Simulation summary

* Pd3MgCa2 (R-3m), (01-15) surface: r2SCAN surface energy σ 1.04 J/m^2
* Zn2P2Se6 (R-3), (01-15) surface: r²SCAN+rVV10 surface energy σ 0.27 J/m^2
* Bi2O3 (P-42_1c), (110) surface: r2SCAN surface energy σ 0.40 J/m^2
* PdNi3Si4 (P2_1/m), (016) surface, NSP calculation: r2SCAN surface energy σ 1.66 J/m^2
* PdLi2Sb (F-43m), (100) surface, outermost layer half a plane of LiPd, subsurface LiSb: r2SCAN surface energy σ 0.95 J/m^2
* Ta5TiC2N (Cm), (001) surface: r2SCAN surface energy σ 3.11 J/m^2
* SiTe2 (I2_13), (111) surface: r²SCAN+rVV10 surface energy σ 0.27 J/m^2
* half-Heusler SnGaLi, (110) surface: r²SCAN+rVV10 surface energy σ 0.94 J/m^2
* C15 W2Hf (Fd-3m), (111) surface: r2SCAN surface energy σ 3.46 J/m^2
* NbMo4Si3 (I4/mcm), (111) surface: r2SCAN surface energy σ 2.42 J/m^2
* Au2BaSiTe4 (I222), (001) surface: r²SCAN+rVV10 surface energy σ 0.37 J/m^2
* Cu8Ga7BO16 (P1), (100) surface: r2SCAN surface energy σ 0.78 J/m^2
* FeLaSi3 (I4mm), (100) surface, t_film = 6.2 Å: PBEsol surface energy σ 1.54 J/m^2
* Fe13Ni3 (Amm2), (013) surface: r2SCAN surface energy σ 2.51 J/m^2
* TiIrCoGe (I-4m2), (100) surface, 9.6 Å film: HISS (remark: doubtful: it includes the strain energy of another functional's geometry) surface energy σ 2.88 J/m^2
* Ti5Sb (Cmmm), (131) surface: r2SCAN surface energy σ 1.60 J/m^2
* BeHgSe2 (I-42d), (103) surface: r²SCAN+rVV10 surface energy σ 0.60 J/m^2
* AuIr2 (P-3m1), (0001) surface: r2SCAN surface energy σ 1.50 J/m^2
* NbSc2B5 (Cmcm), (101) surface: r2SCAN surface energy σ 2.81 J/m^2
* Ir2Ti2Ca (I4/mmm), (100) surface, t_film = 4.2 Å: r²SCAN+SOC (remark: doubtful: it includes the strain energy of another functional's geometry) surface energy σ 1.66 J/m^2
* Li6Nb2O7 (P-1), (1-20) surface: r2SCAN surface energy σ 0.87 J/m^2
* Au4Ag2Sr (I4/mmm), (110) surface: r2SCAN surface energy σ 0.72 J/m^2
* AlCu7 (R-3m), (11-20) surface, t_film = 6.4 Å: HSE06 (remark: doubtful: it includes the strain energy of another functional's geometry) surface energy σ 1.35 J/m^2
* CrAlBeO4 (P4_122), (101) surface: r2SCAN (remark: may be polar) surface energy σ 2.10 J/m^2
* Ga2Co3Fe3 (Pmmm), (001) surface: r2SCAN surface energy σ 2.24 J/m^2
* Ga16Ge8OS7 (I-4), (101) surface: r2SCAN (remark: may be polar) surface energy σ 0.70 J/m^2
* Fe12Ti12N5 (F-43m), (111) surface: r2SCAN surface energy σ 2.17 J/m^2
* TiP2 (Pnma), (102) surface: r2SCAN surface energy σ 1.25 J/m^2
* Hg2Pt (P4/mmm), (100) surface: r2SCAN surface energy σ 0.64 J/m^2
* La3Mg4Si4 (Immm), (100) surface: r2SCAN surface energy σ 0.92 J/m^2
* Ni2IrSc4 (R-3m), (0001) surface, t_film = 7.2 Å: mBEEF (remark: doubtful: it includes the strain energy of another functional's geometry) surface energy σ 1.01 J/m^2
* Pd3LaSb2 (C2/m), (401) surface: r2SCAN surface energy σ 0.96 J/m^2